{"formula": "R8 Si", "sg": "R-3, No. 148", "xc": "GFN1-xTB (tight binding)", "unit cell volume (hexagonal axes) [Å³]": 477.3, "number of atoms in the cell": 24}
{"formula": "Na2BeO2", "sg": "I4/mmm, No. 139", "xc": "DFT (PBEsol)", "unit cell volume (Z = 2) [Å³]": 129.0, "volume per atom [Å³]": 12.90}
{"formula": "SrY3Fe", "sg": "Pm-3m, No. 221", "xc": "DFT (r2SCAN)", "unit cell volume [Å³]": 163.4, "number of atoms in the cell": 5}
{"formula": "CaCuGa2Sn", "sg": "C2, No. 5", "xc": "PET-OMAD-S (machine-learned potential)", "unit cell volume (10 atoms) [Å³]": 200.7}
{"formula": "PdAuIn2", "sg": "P4/mmm, No. 123", "xc": "PET-OMAD-S (machine-learned potential)", "unit cell volume [Å³]": 73.30, "number of formula units Z": 1}
{"formula": "Cd3STe2", "sg": "Imm2, No. 44", "xc": "vdW-DF2", "unit cell volume [Å³]": 423.1, "number of atoms in the cell": 12}
{"formula": "Cu2ZnTe3", "sg": "Imm2, No. 44", "xc": "r2SCAN+rVV10", "unit cell volume [Å³]": 307.2, "number of atoms in the cell": 12}
{"formula": "In5Al2As7", "sg": "R3m, No. 160", "xc": "DFT (r2SCAN)", "unit cell volume (hexagonal axes) [Å³]": 1126, "number of atoms in the cell": 42, "volume per atom [Å³]": 26.81}
{"formula": "LiGaS2", "sg": "Pmn21, No. 31", "xc": "DFT (PBEsol)", "unit cell volume [Å³]": 162.2, "number of formula units Z": 2}
{"formula": "CsZnBe3F9", "sg": "P-6c2", "xc": "DFT (r2SCAN)", "unit cell volume [Å³]": 391.2, "number of atoms in the cell": 28, "volume per atom [Å³]": 13.97}
{"formula": "Mg14NiCu", "sg": "Amm2, No. 38", "xc": "DFT (r2SCAN)", "unit cell volume (Z = 2) [Å³]": 655.4, "volume per atom [Å³]": 20.48}
{"formula": "La2CuAuZn4SnGe", "sg": "Amm2", "xc": "r2SCAN+D3(BJ)", "unit cell volume (Z = 2) [Å³]": 399.5}
{"formula": "Ni2SbTe", "sg": "P-6m2", "xc": "DFT (r2SCAN)", "unit cell volume [Å³]": 70.84, "number of atoms in the cell": 4}
{"formula": "Gd3Pd5", "sg": "Cmcm, No. 63", "xc": "DFT (r2SCAN)", "unit cell volume (Z = 4) [Å³]": 641.9, "volume per atom [Å³]": 20.06}
{"formula": "GeO2", "sg": "C2/c, No. 15", "xc": "DFT (LDA)", "unit cell volume [Å³]": 343.4, "number of atoms in the cell": 24}
{"formula": "Ga4Al2BP7", "sg": "R3m, No. 160", "xc": "GFN1-xTB (tight binding)", "unit cell volume (hexagonal axes, 42 atoms) [Å³]": 868.8}
{"formula": "Hf7Te", "sg": "Fm-3m", "xc": "DFT (PBEsol)", "unit cell volume (32 atoms) [Å³]": 673.1, "volume per atom [Å³]": 21.03}
{"formula": "MoReBe4", "sg": "F-43m, No. 216", "xc": "DFT (r2SCAN)", "unit cell volume (24 atoms) [Å³]": 239.8}
{"formula": "La3YNi4O10", "sg": "Pm, No. 6", "xc": "hybrid DFT (HSE06)", "unit cell volume [Å³]": 228.1, "number of formula units Z": 1}
{"formula": "Zr6GaP2", "sg": "P-62m", "xc": "r2SCAN+D3(BJ)-ATM+SOC", "unit cell volume (Z = 1) [Å³]": 172.4}
{"formula": "diamond cubic Sn", "xc": "DFT (PBE)", "unit cell volume [Å³]": 294.5, "number of atoms in the cell": 8, "volume per atom [Å³]": 36.81}
{"formula": "MgNi4As2", "sg": "P42/mnm, No. 136", "xc": "DFT (r2SCAN)", "unit cell volume [Å³]": 186.1, "number of formula units Z": 2}
{"formula": "B2 LaMg", "xc": "vdW-DF2", "unit cell volume (Z = 1) [Å³]": 65.34}
{"formula": "WZ InAs", "xc": "revPBE", "unit cell volume [Å³]": 120.4, "number of atoms in the cell": 4}